Simulation summary

Compound  Space group  Functional  Remark  Result
AuBa  Cmcm, no. 63  r2SCAN meta-GGA  -  magnetic moment 0.00 μB per formula unit
NaV2O5  Pmmn  HSE06 hybrid DFT  in its own antiferromagnetic order  magnetic moment per formula unit 0.00 μB
AlNaS$_2$  P3m1, no. 156  r²SCAN+rVV10  -  net magnetic moment 0.00 μB/formula unit
ClOSb  Pnma, no. 62  r2SCAN meta-GGA  -  total magnetic moment 0.00 μB/formula unit
TbRhCd2 intermetallic  Cmcm  r²SCAN+rVV10  4f moments left out  net moment 0.00 μB/formula unit
C$_{14}$H$_{10}$Au$_2$CuN$_6$  P2$_1$/c, no. 14  r²SCAN+rVV10  -  net magnetic moment 1.00 μB per formula unit
tavorite-type FFeNaO$_4$S  -  r²SCAN+U  -  total magnetic moment 0.00 μB per formula unit
Na2CoV2O7  P-421m  r2SCAN meta-GGA  -  net magnetic moment 3.0 μB/formula unit
Ba$_2$CoO$_6$Ru  Fm$\bar{3}$m, no. 225  r2SCAN meta-GGA  another spin order may be lower  total magnetic moment per formula unit 6.92 μB
AuLi$_2$Sb  F$\bar{4}$3m, no. 216  HSE06 hybrid DFT  -  total spin moment per formula unit 0.00 μB
MnSb$_2$Sc  P$\bar{3}$m1, no. 164  r2SCAN meta-GGA  -  net magnetic moment 4.02 μB/formula unit
GdNbO4  I41/a  HSEsol  other calculations of this phase find no net moment  net magnetic moment 7.00 μB per formula unit
CoFeS$_2$  Pccm, no. 49  r²SCAN+rVV10  -  M$_{tot}$ 0.00 μB per formula unit
UCoSn5  P4/mmm  DFT (PBEsol)  doubtful; another spin order may be lower  total magnetization per formula unit 2.28 μ_B
MgNi$_6$Sn  P$\bar{6}$m2, no. 187  r2SCAN meta-GGA  -  M$_{tot}$ 0.00 μB per formula unit
GdSc3In2N6  P3m1  HSE06 hybrid DFT  another spin order may be lower  M$_{tot}$ 7.00 μB per formula unit